First-principles data

formula & space group & theory & remark & result \\
\hline
CaMn$_{2}$Co$_{5}$ & R3m & DFT-r2SCAN & the magnetic order is undecided & total spin moment 0.00 μB per formula unit \\
CrSnF7 & P21/c & r²SCAN+U+rVV10 & - & magnetic moment 0.00 μB per formula unit \\
HfTiMn$_{2}$ & P4/mmm & DFT-r2SCAN & - & net moment 3.6 μB/formula unit \\
RuTeSe & Pmn2$_{1}$ & DFT-r2SCAN & - & total magnetic moment 0.00 μB per formula unit \\
TiNiSb & F$\bar{4}$3m & r²SCANh & in its own antiferromagnetic order & total magnetic moment 0.00 μB per formula unit \\
AgCr$_{2}$O$_{6}$ & P$\bar{1}$ & r²SCAN+U & - & magnetic moment 1.00 μB/formula unit \\
Ge$_{2}$BrF$_{3}$ & P$\bar{3}$m1 & r²SCAN+rVV10 & - & total magnetic moment per formula unit 0.00 μB \\
ThSc$_{2}$Pd & Cmcm & DFT-r2SCAN & - & net moment per formula unit 0.00 μB \\
BaCuSbSe$_{3}$ & Cmcm & r²SCAN+rVV10 & - & net moment per formula unit 0.00 μB \\
BaPtBr$_{6}$ & F$\bar{4}$3m & r²SCAN+rVV10 & - & total magnetic moment 0.00 μB per formula unit \\
CrWCl$_{2}$F$_{4}$ & C2/m & DFT-HSE06 & another spin order may be lower & total magnetic moment 2.0 μB per formula unit \\
Ti3Ge & Pm-3n & DFT-r2SCAN & - & net moment 1.63 μB/formula unit \\
Re$_{3}$Ir & P6$_{3}$/mmc & DFT-r2SCAN & - & total spin moment 0.00 μB/formula unit \\
Cu$_{2}$BeTe$_{2}$ & P$\bar{4}$m2 & DFT-r2SCAN & - & magnetic moment 0.00 μB per formula unit \\
Ti3Co13 & P-6m2 & DFT-PBEsol & another spin order may be lower & total magnetic moment 14.34 μB/formula unit \\
Cu$_{3}$NbTe$_{3}$S & R3m & DFT-r2SCAN & - & total magnetic moment per formula unit 0.00 μB \\